With r2SCAN+rVV10 with HSE06 band edges, we obtain for a Fm-3m CdF2(111)/Fm-3m Cs2TeBr6(111) heterostructure a valence band discontinuity ΔE_v (positive if higher in CdF2) of -2.27 eV and a conduction band discontinuity ΔE_c (positive if higher in CdF2) of 0.51 eV.

With r2SCAN+rVV10 with HSE06 band edges, we obtain for a R-3m RbLuO2(0001)/P-4m2 AlInP2(100) [zincblende (110)] heterostructure a valence band discontinuity ΔE_v (positive if higher in RbLuO2) of 0.93 eV and a conduction band discontinuity ΔE_c (positive if higher in RbLuO2) of 3.91 eV.

With r2SCAN+rVV10 with HSE06 band edges, we obtain for F-43m CdS(110) on Fd-3m C(110) a valence band discontinuity ΔE_v (positive if higher in CdS) of -0.20 eV and a conduction band discontinuity ΔE_c (positive if higher in CdS) of -3.39 eV.

With r2SCAN+rVV10 with HSE06 band edges, we obtain for an I41/amd ZrSiO4(100)/Fm-3m BaF2(110) heterostructure a valence band discontinuity ΔE_v (positive if higher in ZrSiO4) of 1.54 eV and a conduction band discontinuity ΔE_c (positive if higher in ZrSiO4) of -0.80 eV.

Calculations on a C2/c Nb2O5(100)/R3m Sb2TeSe2(0001) heterostructure with r2SCAN+rVV10 with HSE06 band edges yield a valence band discontinuity ΔE_v (positive if higher in Nb2O5) of -3.49 eV.

With r2SCAN+rVV10 with HSE06 band edges, we obtain for F-43m GaAs(110) on Pnma SnS(100) a valence band discontinuity ΔE_v (positive if higher in GaAs) of 0.514 eV and a conduction band discontinuity ΔE_c (positive if higher in GaAs) of 0.591 eV.

With r2SCAN+rVV10 with HSE06 band edges, we obtain for Aem2 Bi2TeO5(100) on P-4m2 Ga2AsP(001) [zincblende (100)] a valence band discontinuity ΔE_v (positive if higher in Bi2TeO5) of -2.25 eV and a conduction band discontinuity ΔE_c (positive if higher in Bi2TeO5) of -0.925 eV.

Calculations on a C2/c Nb2O5(100)/P-31m BaSb2O6(10-11) heterostructure with r2SCAN+rVV10 with HSE06 band edges yield a valence band discontinuity ΔE_v (positive if higher in Nb2O5) of 0.358 eV and a conduction band discontinuity ΔE_c (positive if higher in Nb2O5) of -0.401 eV.

Calculations on a R-3m SrZrN2(10-14)/P3121 GeO2(10-11) heterostructure with r2SCAN+rVV10 with HSE06 band edges yield a valence band discontinuity ΔE_v (positive if higher in SrZrN2) of 3.06 eV and a conduction band discontinuity ΔE_c (positive if higher in SrZrN2) of -1.22 eV.

Calculations on F-43m ZnTe(100) on I-42d CuInTe2(001), fit 2 with r2SCAN+rVV10 with HSE06 band edges (remark: not checked against measurements) yield a valence band discontinuity ΔE_v (positive if higher in ZnTe) of -0.45 eV and a conduction band discontinuity ΔE_c (positive if higher in ZnTe) of 0.75 eV.

Calculations on a Pa-3 ZnSe2(100)/Fm-3m LiH(100) heterostructure with r2SCAN+rVV10 with HSE06 band edges yield a valence band discontinuity ΔE_v (positive if higher in ZnSe2) of -0.0761 eV and a conduction band discontinuity ΔE_c (positive if higher in ZnSe2) of -2.39 eV.

Calculations on a Fm-3m PbF2(110)/C2/m SrBi2O4(100) heterostructure with r2SCAN+rVV10 with HSE06 band edges yield a valence band discontinuity ΔE_v (positive if higher in PbF2) of -1.25 eV and a conduction band discontinuity ΔE_c (positive if higher in PbF2) of 0.649 eV.

With r2SCAN+rVV10, we obtain for a F-43m AgI(110)/P-4m2 HgCdTe2(100) [zincblende (110)] heterostructure, lattice match 4 (remark: this method missed its lab check) a valence band discontinuity ΔE_v (positive if higher in AgI) of -0.03 eV and a conduction band discontinuity ΔE_c (positive if higher in AgI) of 1.47 eV.

With r2SCAN+rVV10 with HSE06 band edges, we obtain for a Fm-3m GeTe(111)/P-6m2 InSe(0001) heterostructure a valence band discontinuity ΔE_v (positive if higher in GeTe) of 1.23 eV and a conduction band discontinuity ΔE_c (positive if higher in GeTe) of 0.41 eV.

Calculations on P-4m2 Si3Ge(210) [diamond structure (310)] on Pnma Sr2Sn(001) with r2SCAN+rVV10 with HSE06 band edges yield a valence band discontinuity ΔE_v (positive if higher in Si3Ge) of -0.00142 eV and a conduction band discontinuity ΔE_c (positive if higher in Si3Ge) of 0.296 eV.

With r2SCAN+rVV10 with HSE06 band edges, we obtain for a F-43m CdS(110)/P-4m2 AlGaAs2(100) [zincblende (110)] heterostructure (remark: not checked against measurements) a valence band discontinuity ΔE_v (positive if higher in CdS) of -1.33 eV and a conduction band discontinuity ΔE_c (positive if higher in CdS) of -0.97 eV.